{"compound": "La5AsS4", "space_group": "I4/mmm", "method": "r2SCAN+rVV10", "spectral width of the hyperbolic regime [eV]": 0.00, "average imaginary part of the interband relative permittivity (800–2500 nm)": 4.3}
{"compound": "KNp3O12Tl4", "space_group": "I4/mmm", "method": "r2SCAN+U", "net magnetization [μB per atom]": 0.00}
{"compound": "AgS3SnY", "space_group": "Pnma", "method": "HSE06", "calculated E_gap [eV]": 1.81}
{"compound": "B5H3O11Sr2", "space_group": "C2", "method": "r2SCAN shifted to the HSE06 gap", "n (λ = 589 nm, E at 62° to c)": 1.60, "nb(589 nm)": 1.62, "principal refractive index at 589 nm (24° from a)": 1.65}
{"compound": "GePdSe(021) surface", "space_group": "Pca21", "method": "r2SCAN+rVV10", "remark": "perhaps lowered by a distortion", "surface energy [J/m2]": 1.03}
{"compound": "AgPd3Sb8", "space_group": "R-3", "method": "r²SCAN", "palladium electric field gradient (Vzz) [×10²¹ V/m²]": -2.00, "EFG asymmetry parameter η at the Pd site": 0.17, "magnitude of the Pd quadrupole coupling constant [MHz]": 31.8, "max. NQR freq. (Pd) [MHz]": 9.50}
{"compound": "DyPt2Si2", "space_group": "P4/nmm", "method": "r²SCAN", "volume-normalised absorption cross-section of a small spherical particle in water over 400–700 nm [μm²/μm³]": 20, "volume-normalised absorption cross-section of a small spherical particle in water over 700–1350 nm [μm²/μm³]": 7.8}
{"compound": "Sr5Bi3F", "space_group": "I4/mcm", "system": "at 300 K", "method": "r2SCAN+rVV10", "Λ_median of heat-carrying phonons [nm]": 11, "median vg of heat-carrying phonons [km/s]": 1.6, "median phonon scattering time for heat-carrying modes [ps]": 7.0}
{"compound": "Al3FeTa2", "space_group": "P63/mmc", "method": "r²SCAN", "mean E_vac for a set of vacancies [eV]": 2.35}
{"compound": "ordered Hf0.25Ti0.75Fe", "space_group": "P4/mmm", "method": "r²SCAN", "hafnium electric field gradient (Vzz) [×10²¹ V/m²]": 0.81, "EFG asymmetry parameter η at the Hf site": 0.00, "magnitude of the Hf quadrupole coupling constant [MHz]": 65.8, "max. NQR freq. (Hf) [MHz]": 14.1, "iron electric field gradient (Vzz) [×10²¹ V/m²]": -0.04, "EFG asymmetry parameter η at the Fe site": 0.62}
{"compound": "Pd3Sr2Zn", "space_group": "P63/mmc", "method": "r²SCAN", "strontium electric field gradient (Vzz) [×10²¹ V/m²]": -0.44, "EFG asymmetry parameter η at the Sr site": 0.00, "magnitude of the Sr quadrupole coupling constant [MHz]": 3.25, "max. NQR freq. (Sr) [MHz]": 0.542, "palladium electric field gradient (Vzz) [×10²¹ V/m²]": -11.1, "EFG asymmetry parameter η at the Pd site": 0.39}
{"compound": "Ni2Ru2Ir", "space_group": "P21/m", "method": "r²SCAN", "Ni 3d PDOS at EF (states/eV/Ni atom)": 1.15, "Ru 4d PDOS at EF (states/eV/Ru atom)": 1.35, "Ir 5d PDOS at EF (states/eV/Ir atom)": 0.72}
{"compound": "Ba2Au", "space_group": "I4/mmm", "method": "MACE-MPA-0 (machine-learned potential)", "V/N [Å3/atom]": 42.7}
{"compound": "barium yttrium tantalate (Ba2YTaO6)", "space_group": "I4/m", "system": "electron transport", "method": "HSE06 + spin-orbit coupling", "Seebeck coefficient (1e+18 cm⁻³ doping, 600 K) [μV/K]": -672, "Seebeck coefficient (1e+19 cm⁻³ doping, 600 K) [μV/K]": -474, "Seebeck coefficient (1e+20 cm⁻³ doping, 600 K) [μV/K]": -284, "Seebeck coefficient (1e+21 cm⁻³ doping, 600 K) [μV/K]": -123}
{"compound": "MgCrPd6", "space_group": "P4/mmm", "system": "(100) surface, ending in MgCrPd2 over 4 Pd", "method": "r²SCAN", "work function φ [eV]": 4.46}
{"compound": "GaGeNSr2", "space_group": "P21/m", "method": "r²SCAN", "calculated E_gap [eV]": 0.22}